DFT results

PBEsol run on MoW2O9 in Cmmm, No. 65, +1% biaxial strain in the (010) plane (remark: doubtful: the gap is so narrow that the bands may be inverted) finished: hole effective mass (harmonic mean over directions) = 1.910 m_e
r2SCAN run on sodium gallate in I-42d, No. 122 finished: electron density-of-states effective mass = 0.367 m_e, minimum directional electron effective mass = 0.349 m_e, maximum directional electron effective mass = 0.386 m_e, CB to CB+1 separation ΔE at the CBM k-point = 4.50 eV, m*_DOS,h = 1.871 m_e, m_h* along the lightest direction = 1.156 m_e
r2SCAN run on ReAuO4 in C2/c, No. 15 finished: ΔH_f = -1.2 eV atom⁻¹
HSE03 run on Ba2TiSnO6 in Fm-3m (remark: doubtful: it includes the strain energy of another functional's geometry) finished: mixing energy relative to BaSnO3 and BaTiO3 in the Pm-3m structure = -8.003 meV/atom
PBEsol, Reuss's bound at 300 K run on Tl2Pd3Te2 in R-3m, No. 166 finished: PBEsol Reuss bulk modulus K_R at room temperature = 53 GPa
r2SCAN run on Nb2AsP in P-6m2, No. 187 finished: calculated E_g = 0.0 eV
r²SCAN+U run on VRb3F5 in P63/mcm, No. 193 finished: net spin moment = 0.0 μB per atom
PBE run on Ni5CeSi3 in Cmcm, No. 63 finished: maximum local moment m_max = 0.55 μB, saturation magnetization = 0.07 T, Fermi-level spin polarization magnitude = 47 %, magnetic energy difference ΔE = E_other − E_FM (lowest-energy other order) = 2 meV per magnetic atom
PET-OMAD-S (machine-learned potential) run on PtZrSi in F-43m, No. 216 finished: Hill-averaged shear modulus G_H = 58.74 GPa, aggregate Young's modulus Y (VRH) = 156.4 GPa, elastic stiffness constant C11 = 218.5 GPa, elastic stiffness constant C12 = 122.3 GPa, elastic stiffness constant C44 = 67.18 GPa, Hill-averaged Poisson ratio = 0.331
r2SCAN run on Ta3UC2N2 in P-6m2, No. 187 finished: maximum local moment m_max = 1.77 μB, saturation magnetization = 0.00 T, Fermi-level spin polarization magnitude = 0.0 %, magnetic energy difference ΔE = E_other − E_FM (lowest-energy other order) = -43.3 meV per magnetic atom
r²SCANh run on LiCa3NbN4 in P-1 finished: volume = 15 Å^3/atom
PBEsol run on nickel selenide in P63/mmc, No. 194, on the lattice of NiS finished: θ_D from elastic constants = 310.9 K
PBE run on BeCo2B2 in Immm, No. 71 finished: calculated E_g = 0.0 eV
r²SCAN, static, by perturbation theory run on Ti2MgCaO6 in P42mc, No. 105 finished: maximum static SHG coefficient for parallel polarizations = 15.03 pm/V, powder-averaged static SHG coefficient = 11.02 pm/V
PBEsol run on wurtzite beryllium sulfide (remark: without LO-TO splitting) finished: highest-frequency Γ mode without LO–TO splitting = 610 cm^-1
r²SCAN+D4 run on LiOH·3H2O in P1, No. 1 finished: calculated direct gap E_g^dir = 5.60 eV
HSE06 run on Li2TlSbF6 in R3 finished: calculated direct gap E_g^dir = 5.06 eV
PBEsol run on Al2W3ZrC2 in P3m1, No. 156 finished: lowest zone-center optical phonon frequency (negative if imaginary) = 63.61 cm^-1, phonon-limited in-plane resistivity ρ_ab at room temperature = 17.97 μΩ-cm, ρ_c (phonon-limited, 300 K) = 369.2 μΩ-cm, electron-phonon coupling constant λ = 0.362, mean free path l_e of conduction electrons at room temperature = 7.219 nm
r²SCAN+U+rVV10 run on nickel hydroxide in Pmn21, No. 31 finished: net spin moment = 0.0 μB per atom
PBE0@PBE run on SnHfO4 in Cmmm, on the lattice of SnGeO4 finished: calculated E_g = 5.9 eV
GFN1-xTB (tight binding) run on Ge3Si in P3m1, -3% biaxial strain in the (0001) plane finished: strain energy per atom = 22.40 meV/atom, average in-plane normal stress (+ tensile, − compressive) = -5.222 GPa
GLLB-SC run on ZnPbSSe in P3m1, No. 156 finished: electron band mass = 0.15 m_e
r²SCAN+rVV10 run on AgLi2Sb in Fm-3m, No. 225 finished: crystal density = 5.86 g/cm3, formation energy with respect to competing phases = 64 meV/atom, E_coh per atom = 2.73 eV atom⁻¹, electronic DOS g(E_F) = 0.31 per eV per atom
PBE run on Ru2Ni2BaB4 in P-4, No. 81 finished: volume = 12 Å^3/atom